Simulation summary

Crystal  Method  Remark  Result
Ti2N(110) [P4_2/mnm]/BaS3(100) [P-42_1m] Schottky contact  r²SCAN+rVV10 with HSE06 band edges  this method failed a lab check: a barrier's change between two metals on one substrate  Φ_Bn 0.76 eV; Φ_Bp 1.69 eV
amorphous ZnZrO3 gate dielectric on 4H-SiC  r²SCAN with hybrid band edges  a learned potential made the glass; this method failed a lab check: barrier for electrons  CBO (ZnZrO3 relative to 4H-SiC) 0.123 eV
Zr2Si–Si(111) interface, with interfacial Pd  r²SCAN with HSE06 band edges  this method failed its lab check  Φ_Bn 0.47 eV; Φ_Bp 0.64 eV
Nb on AlN(10-10)  r²SCAN with HSE06 band edges  this method failed its lab check  Φ_Bn 2.59 eV; Φ_Bp 3.02 eV
P213 CoSi(110) on P-4m2 InGaSb2(100) [zincblende (110)]  r²SCAN+rVV10 with HSE06 band edges  this method failed a lab check: a barrier's change between two metals on one substrate  Φ_Bn -0.0845 eV; Φ_Bp 0.197 eV
TiSi2–AlGaN2(0001) interface  r²SCAN with HSE06 band edges  this method failed its lab check  Φ_Bn 1.54 eV; Φ_Bp 2.65 eV
monolayer GaSe on PtTe2  r²SCAN+rVV10 with HSE06 band edges  this method failed a lab check: a barrier's change between two contacts, against spectra  Φ_Bn 0.998 eV; Φ_Bp 1.99 eV
BaMoO3(100) [Pm-3m]/Te(10-10) [P3_121] Schottky contact  r²SCAN+rVV10 with HSE06 band edges  this method failed a lab check: a barrier's change between two metals on one substrate  Φ_Bn 0.20 eV; Φ_Bp 0.21 eV
Pb(111) on NaTaO3(001) (orthorhombic perovskite structure)  r²SCAN+rVV10 with HSE06 band edges  -  Φ_Bn 0.20 eV
Hf2Si(001) [I4/mcm]/GeTe(100) [Fm-3m] Schottky contact  r²SCAN+rVV10 with HSE06 band edges  this method failed a lab check: a barrier's change between two metals on one substrate  Φ_Bn 0.321 eV; Φ_Bp -0.0397 eV
P6422 TaSi2(10-10) on Pnma Ca3SiO(001)  r²SCAN+rVV10 with HSE06 band edges  this method failed a lab check: a barrier's change between two metals on one substrate  Φ_Bn 0.740 eV; Φ_Bp -0.187 eV
amorphous MgSrO2 gate dielectric on 1L WSe2  r²SCAN with hybrid band edges  a learned potential made the glass; this method failed its lab check  CBO (MgSrO2 relative to WSe2) 2.59 eV; VBO (barrier for holes) 0.567 eV
NbC–GaP(100) interface  r²SCAN with HSE06 band edges  this method failed a lab check: a barrier's change between two contacts on one III–V crystal; this method failed a lab check: a barrier's change between two nitrides or other such compounds on Si or Ge  Φ_Bn 1.05 eV; Φ_Bp 1.18 eV
NbPd3(112) [I4/mmm]/ZnPtF6(01-12) [R-3] Schottky contact  r²SCAN+rVV10 with HSE06 band edges  this method failed a lab check: a barrier's change between two metals on one substrate  Φ_Bn 1.60 eV; Φ_Bp 2.67 eV
1L SnO in contact with TaS2  r²SCAN+rVV10 with HSE06 band edges  this method failed a lab check: a barrier's change between two contacts, against spectra  Φ_Bn 3.27 eV; Φ_Bp 0.719 eV
Nb on diamond(001)  r²SCAN with HSE06 band edges  this method failed its lab check  Φ_Bn 3.95 eV; Φ_Bp 1.35 eV
Mo(110) on Nb2O5(111) (B-type pentoxide structure)  r²SCAN+rVV10 with HSE06 band edges  -  Φ_Bn 0.48 eV
CoSi2(111) [Fm-3m]/Si2N2O(010) [Cmc2_1] Schottky contact  r²SCAN+rVV10 with HSE06 band edges  this method failed a lab check: a barrier's change between two metals on one substrate  Φ_Bn 3.83 eV; Φ_Bp 2.82 eV
Re(0001)–TiO2(110) (brookite structure) interface  r²SCAN+rVV10 with HSE06 band edges  -  Φ_Bn 0.52 eV
1L GeSe in contact with Ti(10-10)  r²SCAN+rVV10 with HSE06 band edges  the sheet didn't stay whole; this method failed a lab check: a barrier's change between two contacts, against spectra  Φ_Bn 0.898 eV; Φ_Bp 0.972 eV
Pt(100) [Fm-3m]/Y2GeO5(20-1) [C2/c] Schottky contact  r²SCAN+rVV10 with HSE06 band edges  this method failed a lab check: a barrier's change between two metals on one substrate  Φ_Bn 2.97 eV; Φ_Bp 2.90 eV
1L h-BN in contact with Ti2CCl2  r²SCAN+rVV10 with HSE06 band edges  -  Φ_Bn 3.598 eV; Φ_Bp 2.023 eV
V3B4(110) [Immm]/MgTa2O6(100) [P4_2/mnm] Schottky contact  r²SCAN+rVV10 with HSE06 band edges  this method failed a lab check: a barrier's change between two metals on one substrate  Φ_Bn 1.07 eV; Φ_Bp 3.37 eV
RhO2 on ZnO(0001)  r²SCAN with HSE06 band edges  this method failed its lab check  Φ_Bn 1.55 eV; Φ_Bp 0.95 eV